DFT results

- ScCe₂LiS₅ (Cmc2₁, no. 36): r2SCAN meta-GGA electron effective mass mn* (density of states) 0.54 m₀, Nc at 300 K 1e+19 cm⁻³, energy of the next same-spin conduction band above the lowest conduction band 0.44 eV, separation between the spin-up and spin-down conduction band minima 0.05 eV, effective mass of a hole (m*h) 26 m₀, hole density-of-states effective mass 8.5 m₀
- Zn₄CoMn (P4/mmm, no. 123): PBEsol+SOC magnetic moment 0.42 μB per atom
- β-MoGe₂ (I4/mmm, no. 139): HSE06+SOC a-axis electrical conductivity per relaxation time σ/τ of the undoped material at 300 K 69 ×10¹⁸ per Ω m s, a-axis electrical conductivity per relaxation time σ/τ of the undoped material at 600 K 71 ×10¹⁸ per Ω m s, a-axis electrical conductivity per relaxation time σ/τ of the undoped material at 900 K 74 ×10¹⁸ per Ω m s, intrinsic σ/τ along c at 300 K 88 ×10¹⁸ per Ω m s, intrinsic σ/τ along c at 600 K 91 ×10¹⁸ per Ω m s, intrinsic σ/τ along c at 900 K 100 ×10¹⁸ per Ω m s
- film of face-centered cubic Pd (110) on orthorhombic LaRhO₃ (100): r²SCAN+rVV10 shortest nearest-neighbor distance across the interface 1.95 Å, interfacial dipole 0.270 eV
- SnSrS₂ (Cm, no. 8): PET-MAD-S 1.6 (machine-learned potential) E_f -1.49 eV per atom
- Ba3Sr2Ti5O15 (C2/m), on the r2SCAN structure: DD-r²SCANH with spin-orbit coupling calculated energy gap 3.59 eV; vs experiment: Ba0.6Sr0.4TiO3 (alloy, Pm-3m): optical gap = 3.1 eV (ceramic, UV-vis absorption)
- In₂RuCe (Cmcm, no. 63): r2SCAN meta-GGA average Bader volume per Ce atom 22.0 Å3, average Bader volume per Ru atom 22.1 Å3, average Bader volume per In atom 22.9 Å3
- IrPTe (Pbca, no. 61), S replacing P: HSE06 hybrid DFT charge-state transition level (0/1+) referenced to the VBM 1.25 eV, charge-state transition level (0/1+) under the CBM 0.28 eV, charge-state transition level (1−/0) referenced to the VBM 1.53 eV, charge-state transition level (1−/0) under the CBM 0.00 eV